Calculated properties

Compound & Space group & Functional & Result \\
\hline
InSb (indium(III) antimonide) & Cmcm, no. 63 & PET-MAD-S 1.6 (machine-learned potential) & unit cell volume (24 atoms) 683.9 Å³ \\
MgZnO2 & P3m1 & r2SCAN & unit cell volume (4 atoms) 47.22 Å³ \\
Ti$_{3}$ScN$_{5}$ & Cmc2$_{1}$, no. 36 & r2SCAN & unit cell volume (72 atoms) 756.7 Å³; volume per atom 10.51 Å³ \\
Cu$_{5}$Pt$_{7}$ & C2/m, no. 12 & PBEsol & unit cell volume (Z = 2) 328.2 Å³ \\